Simulation summary

Within DFT-r2SCAN, the (110) surface of Cu3AsSe3S (space group Cm) (ending in Se over Cu) is found to have a WF of 5.5 eV.

Within r2SCAN+SOC, In2AuAg3La2Mg2 (space group C2, monoclinic) (remark: doubtful) is found to have an electronic density of states near the Fermi level (within about 0.2 eV) of 0.598 states/eV per atom.